CdZrSi2O7 in C2 was studied in optB86b-vdW (remark: doubtful: it includes the strain energy of another functional's geometry), where its heat of formation equals -2.85 eV per atom.

C4H5N in Pnma was studied in r2SCAN+rVV10, where its heat of formation equals -0.03 eV per atom.

Within r2SCAN, Y2Pd2Al in Immm is found to have a heat of formation of -0.89 eV per atom.

Within r2SCAN, Li2AgRuCl8 in P2/m is found to have a heat of formation of -1.11 eV per atom.

Within r2SCAN, Cu2AuIn in Pmmn is found to have a heat of formation of -0.08 eV per atom.

RuRhPt6 in C2/m was studied in r2SCAN, where its heat of formation equals -0.01 eV per atom.

Ba3Pd4Al7 in C2/m was studied in r2SCAN, where its heat of formation equals -0.58 eV per atom.

Ca2Ga2SiO6(OH)2 in I-42m was studied in r2SCAN, where its heat of formation equals -2.48 eV per atom.

Within HSE06, Sc4AgNi2Li in R-3m is found to have a heat of formation of -0.26 eV per atom.

Within r2SCAN, Ag2GeSiTe4 in Fmm2 is found to have a heat of formation of -0.04 eV per atom.

Within r2SCAN, Mg4In7Sn in P-1 is found to have a heat of formation of -0.06 eV per atom.

HfV2Ni4As4 in Pm was studied in r2SCAN, where its heat of formation equals -0.58 eV per atom.